DFT results

Compound, Symmetry, Method, Result
SrFe2Ga3, #63, r²SCAN, elastic tensor component C44 60.3 GPa; elastic tensor component C55 40.3 GPa; elastic tensor component C66 33.0 GPa
LaCu6Ga4, #187, r²SCAN, elastic tensor component C11 166 GPa; elastic tensor component C12 103 GPa; elastic tensor component C13 66.1 GPa; elastic tensor component C33 190 GPa; elastic tensor component C44 50.2 GPa
CaAu6Zn6, Immm, r²SCAN, elastic tensor component C11 153 GPa; elastic tensor component C12 82.0 GPa; elastic tensor component C13 76.7 GPa; elastic tensor component C22 202 GPa; elastic tensor component C23 91.9 GPa; elastic tensor component C33 141 GPa
Mg(VO)2(PO4)2, #12, r²SCAN+U, elastic tensor component C11 210 GPa; elastic tensor component C12 97.0 GPa; elastic tensor component C13 29.3 GPa; elastic tensor component C22 222 GPa; elastic tensor component C23 35.9 GPa; elastic tensor component C33 61.5 GPa
Fe6GaAl, #123, r²SCAN, elastic tensor component C11 189 GPa; elastic tensor component C12 159 GPa; elastic tensor component C13 169 GPa; elastic tensor component C33 182 GPa; elastic tensor component C44 139 GPa; elastic tensor component C66 127 GPa
Ba8SrPd4, #12, r²SCAN, elastic tensor component C46 1.3 GPa
LuY7O12, #24, r²SCAN, elastic tensor component C11 225 GPa; elastic tensor component C12 113 GPa; elastic tensor component C13 113 GPa; elastic tensor component C22 226 GPa; elastic tensor component C23 113 GPa; elastic tensor component C33 226 GPa
LiVSi2O6, #14, r²SCAN+U, elastic tensor component C44 92.1 GPa; elastic tensor component C55 83.4 GPa; elastic tensor component C66 85.5 GPa; elastic tensor component C15 -4.3 GPa; elastic tensor component C25 11.1 GPa; elastic tensor component C35 -24.9 GPa
Sc2HfSb3, I4/mmm, r²SCAN+rVV10, elastic tensor component C11 143 GPa; elastic tensor component C12 82.5 GPa; elastic tensor component C13 24.7 GPa; elastic tensor component C33 200 GPa; elastic tensor component C44 31.5 GPa; elastic tensor component C66 87.3 GPa
Rb2Li2CeSe4, #12, r²SCAN+rVV10, elastic tensor component C44 11.9 GPa; elastic tensor component C55 16.6 GPa; elastic tensor component C66 23.1 GPa; elastic tensor component C15 0.0 GPa; elastic tensor component C25 -0.6 GPa; elastic tensor component C35 2.6 GPa
Zn4CoO5, P3m1, r²SCAN+U and PBEsol+U, elastic tensor component C11 207 GPa; elastic tensor component C12 129 GPa; elastic tensor component C13 114 GPa; elastic tensor component C33 218 GPa; elastic tensor component C44 35.9 GPa; elastic tensor component C14 -0.9 GPa
SrLaCrSnO6, Pc, r²SCAN+U, elastic tensor component C46 1.1 GPa